Computed values

## LiFeMoO4Cl [P21/m]
r2SCAN+U results
net moment: 0.00 μB/atom

## Al2SbAs [I-42d]
HSE06+SOC results
undoped Seebeck coefficient (a, 900 K): -266 μV/K
undoped Seebeck coefficient (c, 900 K): -146 μV/K

## Sc2InGa [P4/mmm]
r2SCAN meta-GGA results
resistivity times mean free path along worst axis: 19.3 ×10⁻¹⁶ Ω m²

## InSbSeS2 [Pnma, no. 62]
r2SCAN+rVV10 results
volume: 24.8 Å³/atom

## Fm-3m Ir(100) on I4mm BaSrTi2O6(110) [perovskite (100)]
r2SCAN+rVV10 results
remark: this method failed a lab check: work of separation
work of separation: 2.96 J/m²

## Y12Rh6Bi [Im-3, no. 204]
r2SCAN meta-GGA results
density: 6.40 g/cm³

## Ba5Ag2Au5 [C2/m, no. 12]
r2SCAN meta-GGA results
plasma frequency: 2.30 eV
rms Fermi velocity: 3.68 ×10⁵ m/s
resistivity times mean free path: 37.4 ×10⁻¹⁶ Ω m²
lowest plasma frequency: 1.85 eV
highest plasma frequency: 2.70 eV
resistivity times mean free path along best axis: 30.0 ×10⁻¹⁶ Ω m²

## YZrPt2 [P2_1/m, no. 11]
r2SCAN meta-GGA results
remark: metallic, and in good metals electrons carry most of the heat
bulk over shear modulus: 3.88
longitudinal sound speed: 3.98 km/s
transverse sound speed: 1.74 km/s
mean sound speed: 1.97 km/s
Debye temperature: 214 K
minimum lattice thermal conductivity: 0.55 W/(m K)

## Zr3TiO8 [I-42m, no. 121]
HSE06 hybrid DFT results
calculated band gap: 5.13 eV

## CsGeBiBr6 [P312, no. 149]
DFT (PBEsol) results
lowest optical phonon at the zone centre (negative if imaginary): 15.63 cm⁻¹
mean electronic relative permittivity: 3.826
long-wavelength refractive index (mean over directions): 1.956

## V2OF5 [C2, no. 5]
r2SCAN+U results
field gradient Vzz (O): -0.68 ×10²¹ V/m²
field gradient's asymmetry (O): 0.44
quadrupole coupling size (O): 0.420 MHz
highest NQR line (O): 0.122 MHz

## Cs2SrPa2O7 [I4/mmm, no. 139]
r2SCAN meta-GGA results
field gradient Vzz (Cs): 3.04 ×10²¹ V/m²
field gradient's asymmetry (Cs): 0.00
quadrupole coupling size (Cs): 0.252 MHz
highest NQR line (Cs): 0.054 MHz
field gradient Vzz (Sr): -0.32 ×10²¹ V/m²
field gradient's asymmetry (Sr): 0.00

## Y8NiPd2 [C2/m, no. 12]
r2SCAN meta-GGA results
remark: metallic, and in good metals electrons carry most of the heat
bulk over shear modulus: 2.50
longitudinal sound speed: 3.87 km/s
transverse sound speed: 1.98 km/s
mean sound speed: 2.21 km/s
Debye temperature: 222 K
minimum lattice thermal conductivity: 0.49 W/(m K)

## AcGaF6 [R-3m]
HISS results
calculated band gap: 9.83 eV

## Ag3SO4F [P-43m, no. 215], -1.2% biaxial strain parallel to (001)
SevenNet-0 (machine-learned potential) results
volume: 14.7 Å³/atom

## CsInH [R-3m, no. 166]
r2SCAN+rVV10 results
interband ε2 (3 eV): 5.6
interband ε2 (5 eV): 4.4

## hexagonal NbB2
r2SCAN meta-GGA results
resistivity times mean free path along worst axis: 6.15 ×10⁻¹⁶ Ω m²

## La2Ga [Pnma, no. 62]
r2SCAN meta-GGA results
interband ε2 (0.5 eV): 59
interband ε2 (0.75 eV): 47
interband ε2 (1 eV): 49
interband ε2 (1.25 eV): 37
interband ε2 (1.5 eV): 36
interband ε2 (2 eV): 27

## non-crystalline In0.63Sn0.37O1.685
r2SCAN meta-GGA results
remark: a learned potential made the glass
static dielectric constant: 16.160

## Li4CoTiO6 [C2, no. 5]
r2SCAN+U results
energy above hull: 17 meV/atom
density: 3.79 g/cm³

## RbHgTlCl6 [P312, no. 149], at the lattice parameters of CsHgTlCl6
PET-OMAD-S (machine-learned potential) results
elastic constant C44: 3.06 GPa
Poisson's ratio (Hill average): 0.362
longitudinal speed of sound in a polycrystal: 2.034 km/s
transverse speed of sound in a polycrystal: 0.945 km/s
elastic Debye temperature: 97.49 K

## ScMg2Sn3 [Cmmm]
r2SCAN meta-GGA results
mean Bader charge (Sc): 1.38 e
mean Bader charge (Mg): 1.48 e
mean Bader charge (Sn): -1.44 e

## BaCaMgSbP [Cmc2_1, no. 36]
r2SCAN+rVV10 results
field gradient Vzz (Sb): -9.79 ×10²¹ V/m²
field gradient's asymmetry (Sb): 0.42
quadrupole coupling size (Sb): 129 MHz
highest NQR line (Sb): 37.3 MHz
field gradient Vzz (P): -2.69 ×10²¹ V/m²
field gradient's asymmetry (P): 0.27

## Zr2Al4C5 [R-3m], holes
HSE06+SOC results
Seebeck coefficient at 300 K (doping 1e+18 per cm³): -10 μV/K
Seebeck coefficient at 300 K (doping 1e+19 per cm³): -10 μV/K
Seebeck coefficient at 300 K (doping 1e+20 per cm³): -11 μV/K
Seebeck coefficient at 300 K (doping 1e+21 per cm³): -11 μV/K